Simulation summary

With r2SCAN+SOC, we obtain for C15H18N2O3 in P-1 a valence-band spin splitting of 0.00 meV, a k-linear spin-splitting coefficient of the valence band of 0.00 eV Å, a conduction-band spin splitting of 0.00 meV and a k-linear conduction-band spin-splitting coefficient of 0.00 eV Å.
Calculations on NH<sub>4</sub>K<sub>5</sub>Zn<sub>4</sub>Sn<sub>5</sub>S<sub>17</sub> in No. 119 with r2SCAN+SOC yield a valence-band spin splitting of 0.00 meV and a conduction-band spin splitting of 0.00 meV.
Calculations on calcite-type LuBO<sub>3</sub> with r2SCAN+SOC yield a valence-band spin splitting of 0.00 meV, a k-linear spin-splitting coefficient of the valence band of 0.00 eV Å, a conduction-band spin splitting of 0.00 meV and a k-linear conduction-band spin-splitting coefficient of 0.00 eV Å.
Calculations on Ca3CrN4 in Pmn21 with r2SCAN+SOC yield a valence-band spin splitting of 4 meV and a conduction-band spin splitting of 0.00 meV.